DFT results

trigonal CsGd(SeO₄)₂ in P-3 was studied in r²SCAN shifted to the HSE06 gap, where its RI (long-wavelength limit) equals 1.62, its electronic part of the relative permittivity (εel) equals 2.63, its n at 589 nm equals 1.64, its Δn (long-wavelength limit) equals 0.021, its refractive-index anisotropy at 589 nm equals 0.022 and its νd equals 53. Within r²SCAN shifted to the HSE06 gap, BaCu4SeS2 in P4/mmm is found to have a RI (long-wavelength limit) of 3.19, an electronic part of the relative permittivity (εel) of 10.2, a n at 589 nm of 3.49, a Δn (long-wavelength limit) of 0.077, a refractive-index anisotropy at 589 nm of 0.578 and a direct-transition absorption onset at α = 1 × 10⁴ cm⁻¹ of 0.76 eV. triclinic C₃₀H₁₆N₄ in P-1 was studied in r²SCAN+rVV10 shifted to the HSE06 gap, where its RI (long-wavelength limit) equals 2.32, its electronic part of the relative permittivity (εel) equals 5.38, its Δn (long-wavelength limit) equals 1.137, its refractive-index anisotropy at 589 nm equals 2.347 and its direct-transition absorption onset at α = 1 × 10⁴ cm⁻¹ equals 1.11 eV. Within r²SCAN+rVV10 shifted to the HSE06 gap, tetragonal Fr₅CuO₂Se in P4/mmm is found to have a RI (long-wavelength limit) of 1.93, an electronic part of the relative permittivity (εel) of 3.72, a n at 589 nm of 2.03, a Δn (long-wavelength limit) of 0.012, a refractive-index anisotropy at 589 nm of 0.024 and a direct-transition absorption onset at α = 1 × 10⁴ cm⁻¹ of 3.03 eV. cubic TiMnIrSi in F-43m was studied in r²SCAN shifted to the HSE06 gap, where its RI (long-wavelength limit) equals 4.25, its electronic part of the relative permittivity (εel) equals 18.0, its n at 589 nm equals 4.96, its direct-transition absorption onset at α = 1 × 10⁴ cm⁻¹ equals 2.28 eV, its calculated absorption onset energy minus bandgap equals 0.99 eV and its direct-transition absorption onset at α = 10 × 10⁴ cm⁻¹ equals 2.60 eV. Within r²SCAN shifted to the HSE06 gap, monoclinic Sr₂(CN₂)Cl₂ in C2/m is found to have a RI (long-wavelength limit) of 1.75, an electronic part of the relative permittivity (εel) of 3.06, a n at 589 nm of 1.78, a Δn (long-wavelength limit) of 0.243, a refractive-index anisotropy at 589 nm of 0.266 and a νd of 40. PbZnUO5 in C2/c was studied in r²SCAN shifted to the HSE06 gap, where its RI (long-wavelength limit) equals 2.12, its electronic part of the relative permittivity (εel) equals 4.47, its n at 589 nm equals 2.18, its Δn (long-wavelength limit) equals 0.138, its refractive-index anisotropy at 589 nm equals 0.143 and its νd equals 23. Within r²SCAN shifted to the HSE06 gap, tetragonal Am₂ReO₅ in I4/m is found to have a RI (long-wavelength limit) of 2.70, an electronic part of the relative permittivity (εel) of 7.27, a n at 589 nm of 3.45, a Δn (long-wavelength limit) of 0.160, a refractive-index anisotropy at 589 nm of 0.263 and a direct-transition absorption onset at α = 1 × 10⁴ cm⁻¹ of 1.85 eV. Within r²SCAN shifted to the HSE06 gap with spin–orbit coupling, trigonal NaPbAlF₆ in P-31c is found to have a RI (long-wavelength limit) of 1.53, an electronic part of the relative permittivity (εel) of 2.34, a n at 589 nm of 1.55, a Δn (long-wavelength limit) of 0.000, a refractive-index anisotropy at 589 nm of 0.000 and a νd of 45. CoAu2InO6 in C2/c was studied in r²SCAN+U shifted to the HSE06 gap, where its RI (long-wavelength limit) equals 2.54, its electronic part of the relative permittivity (εel) equals 6.47, its n at 589 nm equals 2.69, its Δn (long-wavelength limit) equals 0.481, its refractive-index anisotropy at 589 nm equals 0.555 and its direct-transition absorption onset at α = 1 × 10⁴ cm⁻¹ equals 2.98 eV. Within r²SCAN+rVV10 shifted to the HSE06 gap, Mg(BF4)2 in C2/m is found to have a RI (long-wavelength limit) of 1.34, an electronic part of the relative permittivity (εel) of 1.80, a n at 589 nm of 1.35, a Δn (long-wavelength limit) of 0.019, a refractive-index anisotropy at 589 nm of 0.019 and a νd of 160. rhombohedral Cd₃SnCl₈ in R-3m was studied in r²SCAN+rVV10 shifted to the HSE06 gap, where its RI (long-wavelength limit) equals 1.93, its electronic part of the relative permittivity (εel) equals 3.73, its n at 589 nm equals 1.98, its Δn (long-wavelength limit) equals 0.065, its refractive-index anisotropy at 589 nm equals 0.070 and its νd equals 25. Within r²SCAN+rVV10 shifted to the HSE06 gap, orthorhombic Na₃OsCl₈ in C222 is found to have a RI (long-wavelength limit) of 2.19, an electronic part of the relative permittivity (εel) of 4.78, a n at 589 nm of 1.90, a Δn (long-wavelength limit) of 0.324, a refractive-index anisotropy at 589 nm of 0.848 and a direct-transition absorption onset at α = 1 × 10⁴ cm⁻¹ of 0.74 eV. Within r²SCAN+rVV10 shifted to the HSE06 gap, triclinic C₁₈H₂₄N₁₀O₁₂Zn in P-1 is found to have a RI (long-wavelength limit) of 1.76, an electronic part of the relative permittivity (εel) of 3.10, a n at 589 nm of 1.81, a Δn (long-wavelength limit) of 0.459, a refractive-index anisotropy at 589 nm of 0.536 and a νd of 20. Within r²SCAN shifted to the HSE06 gap, CmTaO4 in P2/c is found to have a RI (long-wavelength limit) of 2.08, an electronic part of the relative permittivity (εel) of 4.32, a n at 589 nm of 2.12, a Δn (long-wavelength limit) of 0.116, a refractive-index anisotropy at 589 nm of 0.127 and a νd of 42. cubic InPuF₆ in Fm-3m was studied in r²SCAN shifted to the HSE06 gap, where its RI (long-wavelength limit) equals 1.41, its electronic part of the relative permittivity (εel) equals 1.99, its n at 589 nm equals 1.42, its νd equals 50, its direct-transition absorption onset at α = 1 × 10⁴ cm⁻¹ equals 3.79 eV and its calculated absorption onset energy minus bandgap equals 0.33 eV. Within r²SCAN+rVV10 shifted to the HSE06 gap, Sn2SeBrCl in P2/c is found to have a RI (long-wavelength limit) of 2.70, an electronic part of the relative permittivity (εel) of 7.29, a n at 589 nm of 3.13, a Δn (long-wavelength limit) of 0.315, a refractive-index anisotropy at 589 nm of 0.519 and a direct-transition absorption onset at α = 1 × 10⁴ cm⁻¹ of 1.76 eV. orthorhombic Na₂Mg₂NiH₆ in Pnma was studied in r²SCAN shifted to the HSE06 gap, where its RI (long-wavelength limit) equals 2.10, its electronic part of the relative permittivity (εel) equals 4.40, its n at 589 nm equals 2.27, its Δn (long-wavelength limit) equals 0.225, its refractive-index anisotropy at 589 nm equals 0.337 and its direct-transition absorption onset at α = 1 × 10⁴ cm⁻¹ equals 2.92 eV. Within r²SCAN+rVV10 shifted to the HSE06 gap, orthorhombic Cs₅Au₂OI in Immm is found to have a RI (long-wavelength limit) of 1.93, an electronic part of the relative permittivity (εel) of 3.72, a n at 589 nm of 2.05, a Δn (long-wavelength limit) of 0.118, a refractive-index anisotropy at 589 nm of 0.194 and a direct-transition absorption onset at α = 1 × 10⁴ cm⁻¹ of 2.75 eV. monoclinic MgSO₃ (magnesium sulfite) in P2₁/c was studied in r²SCAN shifted to the HSE06 gap, where its RI (long-wavelength limit) equals 1.67, its electronic part of the relative permittivity (εel) equals 2.79, its n at 589 nm equals 1.69, its Δn (long-wavelength limit) equals 0.076, its refractive-index anisotropy at 589 nm equals 0.079 and its νd equals 55. trigonal CdMn₂Br₆ in P-31m was studied in r²SCAN+U+rVV10 shifted to the HSE06 gap, where its RI (long-wavelength limit) equals 1.97, its electronic part of the relative permittivity (εel) equals 3.87, its n at 589 nm equals 2.02, its Δn (long-wavelength limit) equals 0.042, its refractive-index anisotropy at 589 nm equals 0.047 and its νd equals 28. CsTl2PbBr5 in Immm was studied in r²SCAN+rVV10 shifted to the HSE06 gap, where its RI (long-wavelength limit) equals 2.06, its electronic part of the relative permittivity (εel) equals 4.25, its n at 589 nm equals 2.19, its Δn (long-wavelength limit) equals 0.100, its refractive-index anisotropy at 589 nm equals 0.117 and its νd equals 11. Within r²SCAN shifted to the HSE06 gap, Ba3In2(PO4)4 in P21/c is found to have a RI (long-wavelength limit) of 1.69, an electronic part of the relative permittivity (εel) of 2.86, a n at 589 nm of 1.71, a Δn (long-wavelength limit) of 0.008, a refractive-index anisotropy at 589 nm of 0.008 and a νd of 66. Within r²SCAN+U shifted to the HSE06 gap, TlMgUBr6 in P-31c is found to have a RI (long-wavelength limit) of 1.87, an electronic part of the relative permittivity (εel) of 3.50, a n at 589 nm of 1.94, a Δn (long-wavelength limit) of 0.020, a refractive-index anisotropy at 589 nm of 0.024 and a νd of 15. Within r²SCAN shifted to the HSE06 gap, YAgSnS3 in P21/m is found to have a RI (long-wavelength limit) of 2.92, an electronic part of the relative permittivity (εel) of 8.51, a n at 589 nm of 3.45, a Δn (long-wavelength limit) of 0.115, a refractive-index anisotropy at 589 nm of 0.411 and a direct-transition absorption onset at α = 1 × 10⁴ cm⁻¹ of 1.99 eV. monoclinic ReSbO₂F₈ in P2₁/c was studied in r²SCAN+rVV10 shifted to the HSE06 gap, where its RI (long-wavelength limit) equals 1.68, its electronic part of the relative permittivity (εel) equals 2.81, its n at 589 nm equals 1.70, its Δn (long-wavelength limit) equals 0.110, its refractive-index anisotropy at 589 nm equals 0.122 and its νd equals 38. rhombohedral Na₃Sc₃TeS₈ in R-3m was studied in r²SCAN shifted to the HSE06 gap, where its RI (long-wavelength limit) equals 2.65, its electronic part of the relative permittivity (εel) equals 7.02, its n at 589 nm equals 3.03, its Δn (long-wavelength limit) equals 0.368, its refractive-index anisotropy at 589 nm equals 0.664 and its direct-transition absorption onset at α = 1 × 10⁴ cm⁻¹ equals 2.60 eV. triclinic C₁₆H₁₈N₂O₉ in P1 was studied in r²SCAN+rVV10 shifted to the HSE06 gap, where its RI (long-wavelength limit) equals 1.75, its electronic part of the relative permittivity (εel) equals 3.07, its n at 589 nm equals 1.80, its Δn (long-wavelength limit) equals 0.411, its refractive-index anisotropy at 589 nm equals 0.464 and its νd equals 22. Within r²SCAN shifted to the HSE06 gap, Ba2CaWO6 in I4/m is found to have a RI (long-wavelength limit) of 2.05, an electronic part of the relative permittivity (εel) of 4.20, a n at 589 nm of 2.10, a Δn (long-wavelength limit) of 0.007, a refractive-index anisotropy at 589 nm of 0.007 and a νd of 28. Fe2(HPO3)3 in P63/m was studied in r²SCAN+U shifted to the HSE06 gap, where its RI (long-wavelength limit) equals 1.72, its electronic part of the relative permittivity (εel) equals 2.95, its n at 589 nm equals 1.75, its Δn (long-wavelength limit) equals 0.034, its refractive-index anisotropy at 589 nm equals 0.037 and its νd equals 24. Within r²SCAN shifted to the HSE06 gap, Cu2HfSeS2 in C2/m is found to have a RI (long-wavelength limit) of 2.94, an electronic part of the relative permittivity (εel) of 8.64, a n at 589 nm of 3.44, a Δn (long-wavelength limit) of 0.068, a refractive-index anisotropy at 589 nm of 0.329 and a direct-transition absorption onset at α = 1 × 10⁴ cm⁻¹ of 1.78 eV. orthorhombic Hg₂IBr₃ in Pmm2 was studied in r²SCAN+rVV10 shifted to the HSE06 gap, where its RI (long-wavelength limit) equals 2.20, its electronic part of the relative permittivity (εel) equals 4.83, its n at 589 nm equals 2.43, its Δn (long-wavelength limit) equals 0.086, its refractive-index anisotropy at 589 nm equals 0.164 and its direct-transition absorption onset at α = 1 × 10⁴ cm⁻¹ equals 2.14 eV.